DFT results

Crystal; Symmetry; Case; Functional; Remark; Average lattice thermal conductivity at room temperature (BTE, r2SCAN+U) with the atomic mass of one element changed [W/mK]; Maximum directional κ_lat at room temperature from the phonon BTE with r²SCAN+U force constants and an artificial mass for one element [W/mK]; Lowest directional κL at room temperature (r2SCAN+U, phonon BTE, one element's mass altered) [W/mK]; r²SCAN+U Boltzmann-transport phonon thermal conductivity anisotropy factor (maximum/minimum) at room temperature with one element's atomic mass altered; r2SCAN+U BTE mean phonon thermal conductivity κph at room temperature with no isotope disorder and the mass of one element substituted [W/mK]; κL along a at room temperature (r2SCAN+U BTE, one element's mass changed) [W/mK]
BaMn₂O(AsO₄)₂; C2; temperature: 300, mass of: As, mass: 31.0; Boltzmann equation in r²SCAN+U, with As's mass set to 31; without scattering by spins; 2.80; 3.88; 1.97; 1.97; 2.80; 3.86